r²SCAN run on CrO₁₂Pu₃Tl₂ (C2/m) finished: energy above hull = 188 meV/atom, cohesive energy = 5.07 eV/atom, density = 7.57 g/cm³, formation energy with spin-orbit coupling = -2.280 eV/atom